DFT results

Calculations on RuGa3 (P42/mnm) with r2SCAN yield a hole mass (in the ab plane) of 0.38 m_e and a hole mass (along c) of 0.27 m_e.

Calculations on rhombohedral Li₂PdTeO₆ (R3) with r2SCAN yield a hole mass (in the ab plane) of 4.1 m_e and a hole mass (along c) of 5.9 m_e.

With r2SCAN+rVV10, we obtain for C12H26N8O10Pt (P-1) a hole mass (at 19° from [101]) of 7.4 m_e and a hole mass (at 15° from [1−1−1]) of 14 m_e.

With r2SCAN, we obtain for hexagonal Hf₂N₂S (P6₃/mmc) a hole mass (in the ab plane) of 0.59 m_e and a hole mass (along c) of 0.35 m_e.

With r2SCAN, we obtain for rhombohedral LiBi(BO₃)₂ (R-3) a hole mass (in the ab plane) of 2.1 m_e and a hole mass (along c) of 16 m_e.

With r2SCAN+rVV10, we obtain for triclinic C₁₇H₁₆OS (P-1) a hole mass (along a) of 3.9 m_e.

Calculations on rhombohedral CaMn(SeO₄)₂ (R-3) with r2SCAN+U yield a hole mass (in the ab plane) of 4.3 m_e and a hole mass (along c) of 20 m_e.

Calculations on triclinic C₁₀H₈F₂O₂ (P1) with r2SCAN+rVV10 yield a hole mass (at 8° from the normal to the bc plane) of 8.8 m_e and a hole mass (at 2° from c) of 17 m_e.

With r2SCAN, we obtain for tetragonal Mn(BH₄)₂ (I4₁/acd) a hole mass (in the ab plane) of 4.2 m_e and a hole mass (along c) of 6.2 m_e.

Calculations on melilite-type Ba₂CoGe₂O₇ with r2SCAN+U yield a hole mass (in the ab plane) of 17 m_e.

Calculations on Ca3GaN3 (R3m) with r2SCAN yield a hole mass (in the ab plane) of 7.3 m_e and a hole mass (along c) of 2.7 m_e.

Calculations on orthorhombic KP₅ (potassium phosphide) (Pmc2₁) with r2SCAN+rVV10 yield a hole mass (along a) of 1.5 m_e, a hole mass (along c) of 2.3 m_e and a hole mass (along b) of 6.3 m_e.